Computed values

Within r2SCAN meta-GGA, CaRuInGe2 [I4/mmm, tetragonal] is found to have an E_form of -0.36 eV/atom.

Within r2SCAN meta-GGA, vaterite-type yttrium orthoborate [C2/c, monoclinic] is found to have a me* at 16° from the ab-plane normal of 1.3 m_e, an electron m* at 16° relative to the a axis of 1.7 m_e and an electron effective mass along b of 3.0 m_e.

Zr11VO24 [Pmm2, orthorhombic] was studied in r2SCAN+U, where its average QTAIM charge of Zr equals 2.70 e, its average QTAIM charge of V equals 2.21 e and its average QTAIM charge of O equals -1.33 e.

A (100)-oriented surface of Cu2Ru3O8 [C2/m, monoclinic] (terminated by Cu over 3 O) was studied in r2SCAN meta-GGA, where its magnetization integrated within the sphere around each topmost Cu atom equals 0.05 μB.

T-gadolinium orthotantalate was studied in r2SCAN meta-GGA, where its minimum Ta–O interatomic distance equals 1.87 Å and its minimum Gd–O interatomic distance equals 2.38 Å.

Within GGA-PBEsol, In4AlAs2NSb2 [Cm, monoclinic] is found to have an E_form of -0.04 eV/atom.

manganese diselenide (MnSe2) [P-3m1, trigonal] was studied in DFT-LDA, where its E_form equals -0.38 eV/atom. Experiment gives MnSe2 (Pa-3) a formation enthalpy of -40 kcal/mol.

Within HSE06 hybrid DFT, an As atom occupying a Si lattice site in Cd2SnSiP4 [I-4, tetragonal] is found to have a donor level (+1/0) above Ev of 1.51 eV, a donor level (+1/0) below Ec of 0.45 eV, an acceptor level (0/-1) above Ev of 1.81 eV and an acceptor level (0/-1) below Ec of 0.14 eV.